Computed values

formula  symmetry  functional  result
strontium niobium vanadium oxide Sr₁₆NbV₇O₃₂  P4/mmm, No. 123  r2SCAN+U  unit-cell volume (Z = 1) 756.0 Å³
Sn₃SiO₈  P2/m, No. 10  rigid-ion Morse (force field)  unit-cell volume 132.3 Å³; number of atoms in the cell 12
sodium palladium carbide Na₂PdC₂  P3̄m1, No. 164  r2SCAN  unit-cell volume 88.95 Å³; number of atoms in the cell 5; volume per atom 17.79 Å³
tantalum tin carbide Ta₅Sn₂C₄  R3̄m, No. 166  r2SCAN  unit-cell volume (hexagonal axes, Z = 3) 456.1 Å³